Computed values

Q: What does r2SCAN+rVV10 give for Cs3Sn2Br5Cl2 (space group I4/mmm)?
A: The electrons per atom (filled shells, Cs 5p) is 6.0, the band centre from the valence band top (filled shells, Cs 5p) is -9.22 eV, the electrons per atom (filled shells, Sn 5s) is 1.9, the band centre from the valence band top (filled shells, Sn 5s) is -6.12 eV, the electrons per atom (filled shells, Sn 5p) is 1.5 and the electrons per atom (filled shells, Br 4p) is 5.5.